Calculated properties

## La3Cu3Sb4 [I-43d], Tb on La's site, in the growth that favours it most
r2SCAN with HSE06 band edges results
formation energy with Fermi level in mid gap: 0.18 eV

## MgAu₆In intermetallic [#139]
r²SCAN results
absorption of a small sphere in water (400 to 700 nm): 25 μm²/μm³
absorption of a small sphere in water (700 to 1350 nm): 2.1 μm²/μm³

## AgAsO4 [C2/c], at 300 K
r²SCAN results
lattice thermal conductivity within one 100 nm grain (a): 8.5 W/(m K)
lattice thermal conductivity within one 100 nm grain (b): 2.7 W/(m K)
lattice thermal conductivity within one 100 nm grain (c): 7.1 W/(m K)

## La₂Pt₄ZnGa₃ intermetallic [#115], neutral Pt vacancy (site 2 of 3), cell size N_atoms = 30
r²SCAN results
mean outward shift of the defect site's first shell of neighbours: -0.221 Å
largest shift of a host atom: 0.255 Å